Crystal; Symmetry; Case; Method; Result
EuAl₃(BO₃)₄; C2; T = 300 K; r2SCAN; "lattice thermal conductivity κL in the a direction 5.6 W/m·K; κph ∥ b 5.1 W/m·K; lattice thermal conductivity along [001] 5.0 W/m·K"
AgHgF4; I4/mcm; at 300 K; r2SCAN; "lattice thermal conductivity κL in the a direction 2.0 W/m·K; κph ∥ b 2.0 W/m·K; lattice thermal conductivity along [001] 2.2 W/m·K"
SrZnNi(PO₄)₂; P1̄; T = 600 K; r2SCAN+U; "κph 1.6 W/m·K; κ_lat without phonon-isotope scattering 1.6 W/m·K; lattice thermal conductivity including grain-boundary scattering (100 nm grains) 1.4 W/m·K; lattice thermal diffusivity 0.52 mm²/s; constant-volume volumetric heat capacity ρc_v 3.09 MJ/(m³ K); heat-capacity-weighted mean anharmonic linewidth relative to frequency (%) 5.4"
AgNi₂TeO₆; P1; T = 300 K; r2SCAN+U; "lattice thermal conductivity κL in the a direction 6.3 W/m·K; κph ∥ b 5.5 W/m·K; lattice thermal conductivity along [001] 5.8 W/m·K"